Computed values

At the HSE06 level, the (011) surface of CsReO4 (space group Pnma) (ending in half a plane of O over Re, half a plane of O and O, from the bulk band edges) shows a surface IP of 9.68 eV.

At the HSE06 level, a (101) slab of titanium tin oxide (TiSn2O6) (space group P42/mnm, #136) (O-terminated, with Ti beneath, from the bulk band edges) shows a surface IP of 8.61 eV.

According to HSE06, a (101) slab of silver copper tantalum selenide (AgCu2TaSe4) (space group P-42m, #111) (terminated by a half-occupied layer of AgCuSe2, with Se beneath, from the bulk band edges) has a surface IP of 5.70 eV.

According to HSE06, the (110) surface of ZnSe2O5 (space group C2/c) (ending in Se over O, from the bulk band edges) has a surface IP of 7.00 eV.

According to r²SCAN+U, molybdenum(III) oxide(111) surface (space group Ia-3, #206) has a surface IP of 4.40 eV.

At the HSE06 level, a (001) slab of cadmium gallium tin arsenide (CdGa2SnAs4) (space group I-42m, #121) (terminated by a half-occupied layer of Ga, with 2 As beneath, from the bulk band edges) shows a surface IP of 4.96 eV.

At the HSE06 level, ZnGaON(010) surface (space group Pmc21, #26) (O-terminated, with Ga beneath, from the bulk band edges) shows a surface IP of 6.45 eV.

According to HSE06, double perovskite Ba2NiMoO6(100) surface (NiMoO4-terminated, with O beneath, from the bulk band edges) has a surface IP of 7.62 eV.

According to r²SCAN+U, a (010) slab of manganese gallium fluoride (MnGa2F6) (space group C2/c, #15) has a surface IP of 6.87 eV.

At the r2SCAN level, a (010) slab of yttrium tungsten boride (YWB4) (space group Pbam, #55) (B-terminated, with B and Y beneath, from the bulk band edges) shows a surface IP of 4.45 eV.

At the SG4 level, RbGeF2Cl(010) surface (space group P21/m, #11) (15.0 Å thick) shows a surface IP of 5.78 eV.

At the r²SCAN+rVV10 level, Cu2CdSnTe3Se(010) surface (space group Cm, #8) (CdSnTeSe-terminated, with Cu beneath, from the bulk band edges) shows a surface IP of 5.04 eV.